| Crystal | Symmetry | Functional | Electrons per atom (filled shells, Ta 5d) | Band centre from the Fermi level (filled shells, Ta 5d) [eV] | Electrons per atom (filled shells, Ni 3d) | Band centre from the Fermi level (filled shells, Ni 3d) [eV] | Electrons per atom (filled shells, Sn 5s) | Band centre from the Fermi level (filled shells, Sn 5s) [eV] |
|---|---|---|---|---|---|---|---|---|
| TaNi9Sn2 | P4/mmm | DFT (r2SCAN) | 4.1 | -3.85 | 8.9 | -2.23 | 1.4 | -8.88 |